Computed values

With r2SCAN, we obtain for Zr2Be2Hg (space group Cmmm) a volume of the unit cell (10 atoms) of 164.5 Å³.